Within r2SCAN, a neutral Cu vacancy in ZrCuSn2 (P4/nmm) (Cu-rich) is found to have an unrelaxed formation energy E_f of 0.68 eV and a change in total magnetic moment of 0.0 Bohr magnetons.